## CoNi5 [Cmmm]
r2SCAN results
site-projected magnetic moment of Co: 2.00 μ_B

## K2MgNpO6 [Fm-3m]
r2SCAN results
site-projected magnetic moment of Np: -0.06 μ_B
site-projected magnetic moment of O: 0.17 μ_B

## Sc5CoAg2 [Pbam]
r2SCAN results
site-projected magnetic moment of Co: -1.09 μ_B

## NiPdPt2 [P4/mmm]
r2SCAN results
site-projected magnetic moment of Ni: 0.97 μ_B
site-projected magnetic moment of Pd: 0.23 μ_B
site-projected magnetic moment of Pt: 0.31 μ_B

## MnNi3Zn4 [Immm]
r2SCAN results
site-projected magnetic moment of Mn: 3.73 μ_B

## Sr2FePdO6 [R-3]
r2SCAN+U results
site-projected magnetic moment of Pd: 0.25 μ_B

## Cs4EuBr6 [R-3c]
r2SCAN+rVV10 results
site-projected magnetic moment of Eu: 6.90 μ_B

## Ca2CeBr6 [C2/m]
r2SCAN+rVV10 results
site-projected magnetic moment of Ce: 1.56 μ_B

## Mg30NiAlO32 [P4/mmm]
r2SCAN+U results
site-projected magnetic moment of Ni: 0.94 μ_B

## Nb2VFe [P4/mmm]
r2SCAN results
site-projected magnetic moment of Nb: -0.24 μ_B
site-projected magnetic moment of V: -0.46 μ_B
site-projected magnetic moment of Fe: 1.80 μ_B

## Rb4VBr6 [R-3c]
r2SCAN+U+rVV10 results
site-projected magnetic moment of V: 2.62 μ_B

## Cu2AuF8 [C2/m]
r2SCAN+rVV10 results
site-projected magnetic moment of Cu: 0.40 μ_B

## Y3Fe7Co2 [R-3m]
r2SCAN results
site-projected magnetic moment of Co: 1.86 μ_B

## K4U3PuS8 [R-3m]
r2SCAN+rVV10 results
site-projected magnetic moment of U: 2.48 μ_B
site-projected magnetic moment of Pu: 4.91 μ_B

## FeVF6 [R-3]
r2SCAN+U results
site-projected magnetic moment of Fe: 4.08 μ_B
site-projected magnetic moment of V: -1.48 μ_B
site-projected magnetic moment of F: 0.07 μ_B

## VFePt6 [P4/mmm]
r2SCAN results
site-projected magnetic moment of V: 1.49 μ_B
site-projected magnetic moment of Fe: 3.61 μ_B

## CuCdCl4·4H2O [P-1]
r2SCAN+U+rVV10 results
site-projected magnetic moment of Cu: 0.70 μ_B

## Li2Tl3MoF9 [P-3m1]
r2SCAN+U results
site-projected magnetic moment of Mo: 1.13 μ_B

## Sc3Sn [P63/mmc]
r2SCAN results
site-projected magnetic moment of Sc: 0.57 μ_B
site-projected magnetic moment of Sn: -0.10 μ_B

## Mn6O11F [Cm]
r2SCAN+U results
site-projected magnetic moment of F: 0.03 μ_B

## CaLaY2 [R-3m]
r2SCAN results
site-projected magnetic moment of La: -0.04 μ_B
site-projected magnetic moment of Y: 0.14 μ_B

## VFe4Ir [F-43m]
r2SCAN results
site-projected magnetic moment of V: -2.07 μ_B
site-projected magnetic moment of Fe: 2.68 μ_B
site-projected magnetic moment of Ir: 0.60 μ_B

## Hf2TiFe3 [P4/mmm]
r2SCAN results
site-projected magnetic moment of Hf: -0.08 μ_B
site-projected magnetic moment of Ti: -0.50 μ_B

## K3Ce(PO4)2 [P21/m]
r2SCAN+U results
site-projected magnetic moment of Ce: 0.95 μ_B